{"compound": "AuSr2Sb", "space_group": "Fm-3m", "method": "r2SCAN with spin-orbit coupling", "signed inversion gap at the r2SCAN level (positive if normal, negative if inverted) [eV]": 0.67}